DFT results

r2SCAN run on AuGeSi (Amm2) finished: formation energy = 0.08 eV per atom
r2SCAN run on KHf₂TiN₄ (No. 6) finished: formation energy = -1.60 eV per atom
r2SCAN run on TiNi₄Ga (No. 65) finished: formation energy = -0.27 eV per atom
r2SCAN run on Ag4SiGeS2Te4 (Cm), 2 + 2 superlattice finished: formation energy = -0.16 eV per atom